First-principles data

at 0 K, the Pockels tensor gives Cs2NaSbF6 [Fm-3m] a largest clamped Pockels coefficient r of 0.00 pm/V, a largest clamped n³r over the permittivity along the field of 0.00 pm/V and a clamped n³r in the best direction of 0.0 pm/V.

at 0 K, r²SCAN+rVV10 predicts that K3SbSe3S [R3c] has a largest clamped Pockels coefficient r of 6.48 pm/V, a largest clamped n³r of 57.0 pm/V and a clamped n³r over the permittivity along the field in the best direction of 7.93 pm/V.

at 0 K, r²SCAN gives trigonal lithium barium phosphate (LiBaPO4) [P31c] a largest clamped Pockels coefficient r of 2.27 pm/V, a clamped n³r in the best direction of 10.3 pm/V and a largest clamped n³r over the permittivity along the field of 1.18 pm/V.

at 0 K, r²SCAN gives tetragonal CsNb2HO5 [I4_1md] a largest clamped Pockels coefficient r of 36.08 pm/V, a clamped n³r in the best direction of 343.6 pm/V and a largest clamped n³r over the permittivity along the field of 13.36 pm/V.